Calculated properties

We ran HSE on YAlF₆ (Fm-3m) and found that its unit cell volume is 503.1 Å³, its number of formula units Z is 4 and its volume per atom is 15.72 Å³. When Rb2NaBaF6 (Fm-3m) is calculated with mBEEF, the unit cell volume is 819.3 Å³, the number of atoms in the cell is 40 and the volume per atom is 20.48 Å³. When BaCuBSe₃ (C2/m) is calculated with r2SCAN+rVV10, the unit cell volume (24 atoms) is 581.3 Å³ and the volume per atom is 24.22 Å³. When GaInN₂ (P3m1) is calculated with PET-OMAD-S (machine-learned potential), the unit cell volume is 53.75 Å³ and the number of formula units Z is 1. When Li₃P (Pm-3n) is calculated with vdW-DF2, the unit cell volume (Z = 2) is 110.3 Å³. When NbFe₂Au₇ (P4/mmm) is calculated with r²SCAN, the unit cell volume (10 atoms) is 165.9 Å³. We ran GGA-PBEsol on Na (Im-3m) and found that its unit cell volume is 72.53 Å³ and its number of atoms in the cell is 2. We ran GGA-PBEsol on Zr₄InGeN₂ (P-6m2) and found that its unit cell volume is 130.0 Å³ and its number of atoms in the cell is 8. When manganosite (MnO) is calculated with vdW-DF3-opt2, the unit cell volume (8 atoms) is 84.72 Å³ and the volume per atom is 10.59 Å³. We ran r²SCAN on MgZn₂Te₃ (P31m) and found that its unit cell volume is 363.6 Å³, its number of atoms in the cell is 12 and its volume per atom is 30.30 Å³. When CaZr₂Pt₃ (P4/mmm) is calculated with MACE-MPA-0 (machine-learned potential), the unit cell volume is 121.5 Å³ and the number of atoms in the cell is 6. When AuNi₅ (Cmmm) is calculated with PET-OMat-S (machine-learned potential), the unit cell volume (Z = 2) is 143.8 Å³ and the volume per atom is 11.98 Å³.